Calculated properties

DFT-r2SCAN predicts that La₂Ni₄PdGe₃ (P4̄m2, tetragonal) has a states at the Fermi level of 0.73 per eV per atom. DFT-r2SCAN gives MgAg₆ (R3̄m, rhombohedral) a states at the Fermi level of 0.29 per eV per atom. DFT-r2SCAN gives ZrNbMo (Imma, orthorhombic) a states at the Fermi level of 0.92 per eV per atom. r2SCAN+U gives Ag₂CuRhO₄ (P2/m, monoclinic) a states at the Fermi level of 0.35 per eV per atom.